monoclinic Cm4VO4Se4 (space group C2/m) by r2SCAN -> conduction-band effective mass 16.00 m₀
monoclinic MgCd2SSe2 (space group Cm) by HSE06 -> conduction-band effective mass 0.17 m₀